Computed values

## TaNbPt (Fmmm)
PBEsol results
volume of the conventional unit cell (24 atoms): 415.8 Å³

## InGa4AsSb4 (R3m, No. 160)
PBEsol results
volume of the conventional unit cell (hexagonal axes): 857.2 Å³
number of atoms in the cell: 30

## NbWMoS6 (P3m1)
GFN1-xTB (tight binding) results
remark: doubtful: it relaxed to a cell whose proportions differ from the given one's by over 8%
volume of the conventional unit cell: 151.2 Å³
number of atoms in the cell: 9

## CsYS2 (P63/mmc, No. 194)
HSE06 results
volume of the conventional unit cell: 231.9 Å³
number of atoms in the cell: 8

## α-Ti(HPO4)2·H2O
r2SCAN+rVV10 results
volume of the conventional unit cell (Z = 4): 629.1 Å³

## Y2AlCo3 (R-3m, No. 166)
MS2 results
volume of the conventional unit cell (hexagonal axes): 280.1 Å³
number of atoms in the cell: 18

## SnSi2 (I4/mmm, No. 139)
r2SCAN+D3(BJ) results
volume of the conventional unit cell: 113.9 Å³
number of formula units Z: 2

## CaSb2O4 (P21/m)
r2SCAN results
volume of the conventional unit cell (Z = 2): 240.1 Å³

## V2InO4 (Fd-3m, No. 227)
SevenNet-l3i5 (machine-learned potential) results
remark: not the ground state
volume of the conventional unit cell: 691.6 Å³
number of formula units Z: 8

## Ni3O (P6322, No. 182)
r2SCAN results
remark: doubtful
volume of the conventional unit cell (Z = 2): 82.95 Å³

## SnGeSb4Te8 (P2/m)
rev-vdW-DF2 results
volume of the conventional unit cell: 446.6 Å³
number of atoms in the cell: 14

## Mn2PI (P-6m2)
PW91 results
remark: not the ground state
volume of the conventional unit cell (Z = 1): 83.33 Å³

## Rb2CrF4 (I4/mmm, No. 139)
r2SCAN+U results
volume of the conventional unit cell (Z = 2): 240.5 Å³

## AuAlAsCl (R3m, No. 160)
PBEsol+D3(BJ) results
volume of the conventional unit cell (hexagonal axes, Z = 3): 281.0 Å³

## SiGe3 (P-4m2, No. 115)
MACE-MPA-0 (machine-learned potential) results
volume of the conventional unit cell: 89.76 Å³
number of formula units Z: 1
volume per atom: 22.44 Å³

## SnSi7C8 (P3m1, No. 156)
r2SCAN results
volume of the conventional unit cell: 176.0 Å³
number of formula units Z: 1
volume per atom: 11.00 Å³

## Zr3Pt (P63/mmc, No. 194)
PBE results
volume of the conventional unit cell: 165.1 Å³
number of formula units Z: 2
volume per atom: 20.64 Å³

## AgIn2S3Cl (R-3m, No. 166)
r2SCAN+rVV10 results
volume of the conventional unit cell (hexagonal axes, Z = 6): 963.5 Å³
volume per atom: 22.94 Å³

## Sr3MgSi8 (R32, No. 155)
r2SCAN results
volume of the conventional unit cell (hexagonal axes, Z = 3): 805.3 Å³

## AgAuIn2Se4 (I-4, No. 82)
optB88-vdW results
volume of the conventional unit cell: 469.9 Å³
number of formula units Z: 2
volume per atom: 29.37 Å³

## Zr2Sn (P63/mmc, No. 194)
SevenNet-0 (machine-learned potential) results
volume of the conventional unit cell: 135.0 Å³
number of atoms in the cell: 6

## ZrSi3O8 (P3)
PBEsol results
volume of the conventional unit cell: 223.2 Å³
number of atoms in the cell: 12

## Ba3Hf2ZrO9 (P-3m1, No. 164)
r2SCAN results
volume of the conventional unit cell: 220.1 Å³
number of formula units Z: 1
volume per atom: 14.67 Å³

## rock-salt niobium(IV) carbide
r2SCAN results
volume of the conventional unit cell: 90.02 Å³
number of formula units Z: 4
volume per atom: 11.25 Å³